DFT results

With PBE, we obtain for GeHfO4 (P21/c) a conventional cell volume (Z = 2) of 134.2 Å³. With optB88-vdW, we obtain for BaAgAl3 (I4mm) a unit cell volume (Z = 2) of 236.1 Å³. With PET-OMat-S (machine-learned potential), we obtain for trigonal Hf3Sc2N4 (P-3m1, trigonal) a volume of the conventional unit cell (9 atoms) of 116.0 Å³. With PET-OMat-S (machine-learned potential), we obtain for orthorhombic PtTiSi (Pnma, orthorhombic) a unit cell volume (12 atoms) of 179.5 Å³.